Computed values

N2Pm4S3 (space group C2/m, No. 12) by r2SCAN -> volume per atom 23.4 Å³/atom
La2RuIn3 (space group P63/mmc) by r2SCAN -> CIELAB lightness L* 80, redness (a*) -2, CIELAB b* (+ yellow, − blue) 1, colour coordinate C* (CIELAB) 2
Pb2TmSbO6 (space group C2/m) by r2SCAN -> average QTAIM atomic volume of Pb 20.4 Å^3, average QTAIM atomic volume of Tm 11.7 Å^3, average QTAIM atomic volume of Sb 8.7 Å^3, average QTAIM atomic volume of O 13.2 Å^3
okayamalite (B2Ca2O7Si) by r2SCAN (remark: without LO-TO splitting) -> ω_max(Γ) 1214 1/cm